Computed values

r²SCAN+rVV10 gives TaWO$_5$(OH) (P1) a unit cell volume of 103.7 Å³, a number of formula units Z of 1 and a volume per atom of 11.52 Å³. r2SCAN meta-GGA predicts that RbKBi$_2$O$_6$ (rubidium potassium bismuth oxide) (C2) has a unit cell volume (20 atoms) of 365.8 Å³. r2SCAN meta-GGA predicts that WMoPd4 (P4/mmm) has a unit cell volume of 89.91 Å³, a number of formula units Z of 1 and a volume per atom of 14.99 Å³. r2SCAN meta-GGA gives La$_4$SiO$_8$ (Pnma) a unit cell volume (Z = 4) of 802.9 Å³. AM05 gives Ca$_3$SrTaNbO$_9$ (P3m1) a unit cell volume of 225.2 Å³ and a number of atoms in the cell of 15. mBEEF predicts that Ba$_4$MgSe$_5$ (barium magnesium selenide) (R-3m) has a unit cell volume (hexagonal axes, Z = 3) of 1000 Å³. r2SCAN meta-GGA gives Cu4InSn (F-43m) a unit cell volume (Z = 4) of 359.0 Å³. r²SCAN+U+rVV10 predicts that CsZn2CrBr8 (R-3) has a unit cell volume (hexagonal axes, 36 atoms) of 1048 Å³. PET-OMat-S (machine-learned potential) gives BaCaAs12 (Pm) a unit cell volume (14 atoms) of 356.1 Å³. r2SCAN meta-GGA gives B2 cesium bromide a unit cell volume of 80.76 Å³ and a number of atoms in the cell of 2. r2SCAN meta-GGA gives Si$_3$BN$_5$ (R-3) a unit cell volume (hexagonal axes) of 1617 Å³, a number of formula units Z of 18 and a volume per atom of 9.980 Å³. SevenNet-0 (machine-learned potential) predicts that ordered PtSi$_{0.5}$Ge$_{0.5}$ (Pmc2$_1$) has a unit cell volume of 131.0 Å³ and a number of atoms in the cell of 8.